Simulation summary

vdW-DF3-opt1 gives HfVSnS6 in R3 a volume of the conventional unit cell (hexagonal axes, 27 atoms) of 558.0 Å³.

HSE12s predicts that Au5SnAs2 in Immm has a cell volume (Z = 2) of 318.6 Å³.

DFT-HSE06 predicts that GaAl3As2Sb2 in P3m1 has a conventional cell volume of 208.6 Å³ and a number of formula units Z of 1.

r2SCAN+SOC gives TaVC in P31m a cell volume (Z = 3) of 111.0 Å³.

DFT-r2SCAN gives LaCo4Al in Cmmm a unit cell volume (12 atoms) of 185.9 Å³.

r2SCAN+D4 predicts that Sb2TeS2 in Pnma has a cell volume V (Z = 4) of 594.8 Å³.

HSE12s predicts that Pt3Mn4 in R3 (remark: not the ground state; doubtful) has a unit cell volume (hexagonal axes) of 348.3 Å³, a number of formula units Z of 3 and a volume per atom of 16.58 Å³.

DFT-r2SCAN predicts that A15 Ti3Pd has a volume of the unit cell (8 atoms) of 128.1 Å³.

HSE03 gives AlNb2C in Cm a unit-cell volume (8 atoms) of 115.2 Å³ and a volume per atom of 14.40 Å³.

DFT-r2SCAN gives ScHfNb2CN3 in P3m1 a conventional cell volume (Z = 1) of 89.12 Å³.

r2SCAN+rVV10 gives CaIr2GaAl in P4/nmm a cell volume of 176.6 Å³ and a number of formula units Z of 2.

DFT-r2SCAN predicts that Y6Al2BC in Fm-3m has a cell volume (40 atoms) of 972.0 Å³.

r2SCAN+SOC gives MoVB4 in Immm a cell volume of 99.24 Å³ and a number of formula units Z of 2.

DFT-PBE gives TaSiC2 in P3m1 a unit cell volume (8 atoms) of 99.02 Å³.

DFT-r2SCAN gives SiGa in F-43m a conventional cell volume of 175.4 Å³, a number of atoms in the cell of 8 and a volume per atom of 21.92 Å³.

r2SCAN+U+rVV10 gives MnCrF7 in C2 a volume of the unit cell (72 atoms) of 802.8 Å³.